Simulation summary

AgHg2GaS4 (space group Pmn21) by r²SCAN+rVV10 → formation energy -0.41 eV/atom
FeTaSi (space group P-62m, no. 189) by r2SCAN meta-GGA → Curie Weiss temperature -218 K
orthorhombic InGaN2(010) [wurtzite (10-10)] on a SiO2(001) (P4_12_12) substrate by r²SCAN+rVV10 with HSE06 band edges → valence offset (film less substrate) 2.72 eV, conduction offset (film less substrate) -3.24 eV
Pb4Cd2O4BrCl3 (space group P1), +1.5% biaxial strain in the (010) plane by HSE06 hybrid DFT → mean electron effective mass 0.46 m_e
TlSCN (space group Pbcm) by r2SCAN meta-GGA → hole mass (along b) 0.57 m_e, hole mass (along a) 0.75 m_e, hole mass (along c) 0.95 m_e
AuAgI2Cl2 (space group C2/c, no. 15) by r²SCAN+rVV10 → exfoliation energy 16.1 meV/Å², exfoliation energy 79 meV/atom, layer ionisation energy 6.30 eV
Pt3PdLa2P4 (space group P-4m2, no. 115) by r2SCAN meta-GGA → states at the Fermi level per eV per atom of its element (La 5d) 0.20, states at the Fermi level per eV per atom of its element (La 4f) 0.064, states at the Fermi level per eV per atom of its element (Pd 4d) 0.29, states at the Fermi level per eV per atom of its element (Pt 5d) 0.20, states at the Fermi level per eV per atom of its element (P 3p) 0.23
SbSe (space group P-3m1) by r²SCAN+rVV10 → shear modulus 20.7 GPa, Young's modulus 51.7 GPa, Poisson ratio 0.25, density 5.94 g/cm³, hydrostatic bulk modulus 29.1 GPa, universal anisotropy index 2.3